compound; space group; case; functional; optical absorption coefficient α at 589 nm [per μm]; photovoltaic efficiency limit for an absorber thickness of 500 nm [%]; electronic contribution to the relative permittivity at the independent-particle level
MnGa2Se4; #82; gap: HSE06, wavelength: 589, thickness: 500; r²SCAN with independent particles and HSE06's gap; 0.00; 7.6; 6.31